{"formula": "Rh₅Sn₃", "sg": "Pbam", "xc": "r2SCAN meta-GGA", "unit-cell volume (16 atoms) [Å³]": 255.7, "volume per atom [Å³]": 15.98}